AuGa2 (space group Fm-3m) / DFT (PBEsol) / lowest optical phonon at the zone centre (negative if imaginary) 142.6 cm⁻¹ / electrons' mean free path at 300 K 11.42 nm
CaGaAl (space group Pnma) / r2SCAN meta-GGA / volume 21.5 Å³/atom